{"compound": "IrPdZn₄", "space_group": "No. 12", "method": "r2SCAN", "mean Bader effective charge QB of Ir [e]": -0.95, "mean Bader effective charge QB of Pd [e]": -0.59, "mean Bader effective charge QB of Zn [e]": 0.39}